First-principles data

| Crystal | Symmetry | Functional | Result |
|---|---|---|---|
| copper silver vanadium telluride (Cu2AgVTe4) | P-42m, #111 | PET-OMAD-S (machine-learned potential) | average linear CTE at 300 K 9.536 ×10⁻⁶ K⁻¹; Grüneisen γ(300 K) 0.491; Cp(300 K) 191.20 J/(mol K); entropy at 298.15 K 325.76 J/(mol K) |
| CrRh5Pt2 | I4/mmm | r2SCAN meta-GGA | energy above hull (E_hull) 35 meV per atom; energy of cohesion 5.38 eV/atom; total density of states (TDOS) at EF 0.94 per eV per atom; bare Sommerfeld coefficient 17.76 mJ/(mol K²); volumetric mass density 14.17 g/cc; formation enthalpy with spin-orbit coupling -0.118 eV/atom |